We ran r²SCAN on YHfRh (Pnma) and found that its field gradient Vzz (Rh) is 12.9 ×10²¹ V/m² and its field gradient's asymmetry (Rh) is 0.53. We ran r2SCAN+U on BaMo(AsO4)2 (P-3) and found that its electron density of states mass is 14 m_e, its effective density of conduction states at 300 K is 1.4e+21 per cm³, its distance to the next conduction band of its spin is 1.10 eV, its hole mass is 9.1 m_e, its hole density of states mass is 13 m_e and its effective density of valence states at 300 K is 1.2e+21 per cm³. We ran r²SCAN on ZrTiCr2SnGe (Pmc21) and found that its bulk modulus is 103 GPa. When Pb_Tl in strontium thallium oxide (SrTl2O2) (R-3m) (1 in 14) is calculated with HSE06+D3(BJ), the calculated widest gap near the Fermi level is 2.403 eV and the calculated gap between filled and empty levels is 0.000 eV. When Ba2CaSi4B2O14 (I-42m) is calculated with r²SCAN, the energy above hull is 0.0 meV/atom, the cohesive energy is 6.47 eV/atom and the density is 3.62 g/cm³. We ran GGA-PBEsol on the Hf-Pd-Cu compound Hf2PdCu3 (P4mm) and found that its density of states within about 0.2 eV of the Fermi level is 0.443 states/eV per atom, its Drude plasma energy (mean over directions) is 3.351 eV, its Drude plasma energy (in the basal plane) is 3.878 eV, its Drude plasma energy (along c) is 1.900 eV, its resistivity times mean free path, ρλ (mean over directions) is 18.46 10⁻¹⁶ Ω m² and its resistivity times mean free path, ρλ (in the basal plane) is 13.36 10⁻¹⁶ Ω m². We ran r²SCAN on bismuth aluminum tantalum oxide (BiAlTaO6) (P312) and found that its electrons per atom (filled shells, Ta 5d) is 2.3, its band centre from the Fermi level (filled shells, Ta 5d) is -4.45 eV, its electrons per atom (filled shells, O 2p) is 5.0 and its band centre from the Fermi level (filled shells, O 2p) is -3.19 eV. We ran r²SCAN on nickel rhodium oxide (NiRh2O6) (P-31m) and found that its Curie temperature is 365 K, its mean field temperature is 641 K, its Curie Weiss temperature is 434 K and its magnon bandwidth is 396 meV. When Mo/AlGaSb2 (110) is calculated with r2SCAN with HSE06 band edges (remark: this method failed a lab check: a barrier's change between two contacts on one III–V crystal; this method failed a lab check: a barrier's change between two nitrides or other such compounds on Si or Ge), the electron barrier is 0.306 eV and the hole barrier is 0.542 eV. When the Pd-Ag-Al compound Pd8AgAl2 (Immm) is calculated with r²SCAN, the resistivity times mean free path along worst axis is 16.8 ×10⁻¹⁶ Ω m². We ran HSE on rubidium ruthenium oxide (Rb3RuO3) (Cmcm) and found that its sizes of the largest moments within atomic spheres (Ru) is 0.51 μB and its sizes of the largest moments within atomic spheres (O) is 0.12 μB. When cesium potassium gold phosphide (CsKAu4P2) (I-4m2) is calculated with r2SCAN+rVV10, the calculated least direct gap with spin-orbit coupling is 0.78 eV. We ran r2SCAN + spin-orbit coupling on conduction electrons in TlSe-type In0.5Ga0.5Se (remark: The undoped crystal's own electrons and holes change the coefficient by 10 μV/K or more up to 10¹⁹ per cm³ at 300 K, up to 10²⁰ at 600 K and up to 10²⁰ at 900 K, and the second set's often at heavier doping and lower temperature too. Those values, of which some even have their sign reversed, hang on the overlap, and on giving electrons and holes the same relaxation time. r2SCAN can close a real gap. HSE06 gives these bands a gap of 0.10 eV) and found that its Seebeck coefficient at 900 K (doping 1e+18 per cm³) is 1 μV/K, its Seebeck coefficient at 900 K (doping 1e+19 per cm³) is -7 μV/K and its Seebeck coefficient at 900 K (doping 1e+20 per cm³) is -74 μV/K. When InSn2 (I4/mmm) is calculated with RPA@r2SCAN, the formation energy is 0.10 eV/atom. We ran r2SCAN+rVV10 shifted to the HSE06 gap on Rb2CdThSe4 (P2/m) and found that its refractive index at long wavelengths is 2.36, its electronic permittivity is 5.55, its refractive index at 589 nm is 2.54, its birefringence at long wavelengths is 0.151, its birefringence at 589 nm is 0.220 and its onset of direct absorption at 1 per μm is 2.76 eV. We ran r2SCAN+U on MnPtSbO6 (Pc) and found that its hole mass (at 21° from [10−1]) is 2.3 m_e, its hole mass (at 23° from [101]) is 3.3 m_e and its hole mass (along b) is 4.2 m_e. When SrAl2P2 (P63/mmc) is calculated with r2SCANh, the calculated smallest direct gap is 2.179 eV. When lanthanum iron oxide (LaFeO4) (I41/amd) is calculated with r2SCAN+U shifted to the HSE06 gap, the calculated onset above band gap is 0.33 eV, the onset of direct absorption at 10 per μm is 2.11 eV, the direct absorption at 589 nm is 9.7 per μm and the efficiency of an ideal solar cell 0.5 μm thick by direct absorption is 17.6 %. When Ra2CdO2Cl2 (C2/m) is calculated with r2SCAN+rVV10, the mean Bader charge (Ra) is 1.60 e, the mean Bader charge (Cd) is 1.11 e, the mean Bader charge (O) is -1.33 e and the mean Bader charge (Cl) is -0.83 e. We ran r²SCAN on barium hafnium titanium nitride (Ba2HfTiN4) (P4mm) (remark: signs depend on the cell's orientation) and found that its piezoelectric strain coefficient (d15) is 0.4 pC/N, its piezoelectric strain coefficient (d31) is 4.8 pC/N and its piezoelectric strain coefficient (d33) is -11.8 pC/N. When titanium nitride (+1.2% biaxial strain in the (111) plane) is calculated with HSE, the density of states within about 0.2 eV of the Fermi level is 0.328 states/eV per atom, the mean Fermi velocity is 9.035 10⁵ m/s, the energy relative to the unstrained cell is 5.331 meV/atom and the mean in-plane stress, positive in tension is 7.360 GPa. We ran r2SCAN+rVV10 on calcium indium selenide (CaInSe2) (P4/mmm) and found that its plasma frequency is 4.40 eV, its rms Fermi velocity is 8.31 ×10⁵ m/s, its resistivity times mean free path is 22.1 ×10⁻¹⁶ Ω m², its lowest plasma frequency is 3.77 eV, its highest plasma frequency is 4.69 eV and its resistivity times mean free path along best axis is 20.7 ×10⁻¹⁶ Ω m². We ran r²SCAN on lanthanum cadmium aluminum sulfide (La3CdAlS7) (P63) and found that its volume is 23.6 Å³/atom. We ran r²SCAN on Ag3In2Ga (Cmcm) and found that its quadrupole coupling size (Ga) is 27.7 MHz and its highest NQR line (Ga) is 14.1 MHz.